DFT results

Formula; Symmetry; Case; Theory; Mean nearest-neighbour (NN) distance of silver for a coordination number of 12 [Å]
orthorhombic Ta₂CoAgCu₄; No. 25; 1 + 1 superlattice; r²SCAN; 2.709